DFT results

Within PET-MAD, by classical dynamics, Ba2CaH6 (P-3) (element: H, temperature: 600, vacancies: 2) is found to have a log₁₀ of the hydrogen self-diffusion coefficient (or its upper limit) from molecular dynamics with a universal machine-learning potential at 600 K with 2% of H sites vacant of -5.72 cm²/s and a base-10 logarithm of the hydrogen ion conductivity (or its upper limit) at 600 K with 2% vacancies on the hydrogen sublattice from molecular dynamics using a universal machine-learning potential of -0.34 S/cm.